DFT results

crystal & space group & case & theory & remark & result \\
\hline
ScKRbF$_5$ & Pmmm & keeping the RbKAlF$_5$ lattice & r2SCAN & - & lowest optical phonon at the zone centre (negative if imaginary) -120.5 cm⁻¹; mean electronic relative permittivity 2.030; long-wavelength refractive index (mean over directions) 1.425 \\
TiF & R-3m & +2% biaxial strain in the (0001) plane & rVV10 & - & lowest optical phonon at the zone centre (negative if imaginary) 146.9 cm⁻¹ \\
ordered Mg$_{0.5}$Hg$_{0.5}$Te & C2/m & - & r2SCAN & - & lowest optical phonon at the zone centre (negative if imaginary) -27.23 cm⁻¹ \\
HfAg$_4$Te$_3$S & Cm & - & r2SCAN & - & lowest optical phonon at the zone centre (negative if imaginary) 28.65 cm⁻¹ \\
Au$_5$Ta & C2/m & under biaxial strain of +1.5% in the (001) plane & PBEsol & - & lowest optical phonon at the zone centre (negative if imaginary) 47.96 cm⁻¹ \\
ordered ZnTe$_{0.2}$Se$_{0.8}$ & Immm & - & MACE-MPA-0 (machine-learned potential) & - & lowest optical phonon at the zone centre (negative if imaginary) -38.21 cm⁻¹ \\
SnGe5Se5Te & P3m1 & at 1.5 GPa & r2SCAN & - & lowest optical phonon at the zone centre (negative if imaginary) 33.60 cm⁻¹ \\
ZnNbSc$_2$ & P4/mmm & under biaxial strain of -2.4% in the (100) plane & PBEsol & - & lowest optical phonon at the zone centre (negative if imaginary) 118.9 cm⁻¹ \\
Pb3SeTe2 & Immm & on the lattice of Ba3SeTe2 & PBEsol & - & lowest optical phonon at the zone centre (negative if imaginary) -79.15 cm⁻¹ \\
TaNb3Mo4 & Pmmm & +1.6% uniaxial strain along [010], other dimensions held & PET-OMat-S (machine-learned potential) & - & lowest optical phonon at the zone centre (negative if imaginary) 84.57 cm⁻¹ \\
ordered Mg$_{0.4}$Hg$_{0.6}$Se$_{0.2}$Te$_{0.8}$ & R3m & - & MACE-MPA-0 (machine-learned potential) & - & lowest optical phonon at the zone centre (negative if imaginary) 16.90 cm⁻¹ \\
Ni$_2$RuMo & I4/mmm & - & PBEsol & - & lowest optical phonon at the zone centre (negative if imaginary) 128.0 cm⁻¹; resistivity from phonons at 300 K (in the basal plane) 35.94 μΩ cm; resistivity from phonons at 300 K (along c) 36.28 μΩ cm; electron-phonon coupling constant λ 0.919; electrons' mean free path at 300 K 2.172 nm \\
MnPd2Sn & Fm-3m & - & LDA & - & lowest optical phonon at the zone centre (negative if imaginary) 112.5 cm⁻¹ \\
BiRb$_2$CsF$_6$ & R3 & +1% biaxial (0001) strain at constant perpendicular cell length & PBEsol & - & lowest optical phonon at the zone centre (negative if imaginary) 57.86 cm⁻¹; mean electronic relative permittivity 2.250; long-wavelength refractive index (mean over directions) 1.500; birefringence (extraordinary less ordinary index) -0.016 \\
ZnPb$_2$Cd$_2$Se$_5$ & R3m & keeping the Cd$_2$Hg$_2$ZnSe$_5$ lattice & PBEsol & - & lowest optical phonon at the zone centre (negative if imaginary) -39.76 cm⁻¹ \\
ZnAgAsS$_4$ & I-4 & - & SevenNet-l3i5 (machine-learned potential) & - & lowest optical phonon at the zone centre (negative if imaginary) 51.04 cm⁻¹ \\
RhIrMo$_2$ & P4/mmm & under biaxial strain of +2.4% in the (001) plane & HSE06 & doubtful: differences from other cells or methods may come from unequal k-meshes, smearings or other settings & lowest optical phonon at the zone centre (negative if imaginary) 121.7 cm⁻¹ \\
Al$_6$AgCuTa$_4$ & C2/m & - & MACE-MPA-0 (machine-learned potential) & - & lowest optical phonon at the zone centre (negative if imaginary) 69.45 cm⁻¹ \\
ordered In$_{0.2}$Al$_{0.8}$P$_{0.2}$As$_{0.8}$ & R3m & - & PBEsol & - & lowest optical phonon at the zone centre (negative if imaginary) 39.65 cm⁻¹ \\
Sn5S4Te & R-3m & - & PBEsol & - & lowest optical phonon at the zone centre (negative if imaginary) 10.39 cm⁻¹ \\
La3ScBiSb3 & No. 38 & - & PET-OMat-S (machine-learned potential) & - & lowest optical phonon at the zone centre (negative if imaginary) 49.46 cm⁻¹ \\
Ag9Pt & Pmmm & - & GFN1-xTB (tight binding) & - & lowest optical phonon at the zone centre (negative if imaginary) 25.06 cm⁻¹ \\
SnGaZn$_2$Cu$_4$La$_2$ & C222 & - & PET-MAD-S 1.6 (machine-learned potential) & - & lowest optical phonon at the zone centre (negative if imaginary) 59.29 cm⁻¹ \\
PtSn$_2$HfS$_8$ & C2/m & under biaxial strain of -1.5% in the (100) plane & HSE06 & - & lowest optical phonon at the zone centre (negative if imaginary) -33.57 cm⁻¹ \\
InSr$_2$SbO$_6$ & C2/m & - & PBEsol & - & lowest optical phonon at the zone centre (negative if imaginary) 77.91 cm⁻¹; mean electronic relative permittivity 4.380; long-wavelength refractive index (mean over directions) 2.093 \\
ScIr2In & P4/mmm & - & PET-OMat-S (machine-learned potential) & - & lowest optical phonon at the zone centre (negative if imaginary) 99.84 cm⁻¹ \\
SrCaMgSe3 & C2/c & - & CAM-B3LYP & - & lowest optical phonon at the zone centre (negative if imaginary) -105.5 cm⁻¹ \\
OsNbAs & F-43m & - & PBEsol & - & lowest optical phonon at the zone centre (negative if imaginary) 199.8 cm⁻¹; mean lattice thermal conductivity at 300 K 29.84 W/(m K); mean lattice thermal conductivity at 300 K with a single isotope of each element 30.21 W/(m K) \\
PbZrO$_4$ & I-4m2 & - & PBEsol & - & lowest optical phonon at the zone centre (negative if imaginary) 110.5 cm⁻¹; mean electronic relative permittivity 5.422; long-wavelength refractive index (mean over directions) 2.329 \\
PdTa & P4/nmm & +3% biaxial (001) strain at constant perpendicular cell length & PET-OMat-S (machine-learned potential) & - & lowest optical phonon at the zone centre (negative if imaginary) 109.3 cm⁻¹ \\
RuTa$_5$ & C2/m & -3% strain applied along the [010] axis & PBEsol & - & lowest optical phonon at the zone centre (negative if imaginary) 119.5 cm⁻¹ \\
CuNb$_2$CS$_2$ & P3m1 & -1.5% biaxial (11-20) strain at constant perpendicular cell length & PBEsol & - & lowest optical phonon at the zone centre (negative if imaginary) 102.9 cm⁻¹ \\